Computed values

| formula | symmetry | theory | result |
|---|---|---|---|
| BaLa3Ga5Al | Amm2 | r²SCAN | volume of the conventional unit cell (Z = 2) 549.6 Å³ |
| Mo2CoB2 | Immm | r²SCAN | volume of the conventional unit cell (10 atoms) 101.3 Å³; volume per atom 10.13 Å³ |
| CuZr4S8 | F-43m | PBE | volume of the conventional unit cell 1139 Å³; number of atoms in the cell 52 |
| SrGaGe2 | P-3m1 | r2SCAN+rVV10 | volume of the conventional unit cell 189.4 Å³; number of formula units Z 2 |
| Ca2PtZn | Pmn21 | r²SCAN | volume of the conventional unit cell 194.3 Å³; number of formula units Z 2; volume per atom 24.29 Å³ |
| ZnIn2 | Fm-3m | r²SCAN | volume of the conventional unit cell (Z = 4) 280.1 Å³ |
| NiSi | F-43m | PBE | volume of the conventional unit cell 136.5 Å³; number of atoms in the cell 8 |
| Nb3In | Cmcm | PET-OMat-S (machine-learned potential) | volume of the conventional unit cell 305.6 Å³; number of atoms in the cell 16 |
| Cd2Nb2S7 | C2/m | PET-OMat-S (machine-learned potential) | volume of the conventional unit cell (Z = 2) 603.8 Å³ |
| Mg2AsN3 | Cmc21 | PBEsol | volume of the conventional unit cell (24 atoms) 290.2 Å³ |
| Cs2KSi2O3(OH)5 | Cm | r²SCAN | volume of the conventional unit cell (Z = 2) 538.2 Å³ |
| Sr3YAl8 | P3m1 | r2SCAN+SOC | volume of the conventional unit cell (Z = 1) 271.5 Å³ |
| HfCSi4N8 | Pm | PET-OMAD-S (machine-learned potential) | volume of the conventional unit cell 150.5 Å³; number of atoms in the cell 14 |
| Ca4Au5In | P4/mmm | r²SCAN | volume of the conventional unit cell (Z = 1) 228.1 Å³ |
| α-calcium | - | PBE | volume of the conventional unit cell (4 atoms) 168.8 Å³ |
| AgLuS2 | I41md | PBE | volume of the conventional unit cell 342.9 Å³; number of formula units Z 4; volume per atom 21.43 Å³ |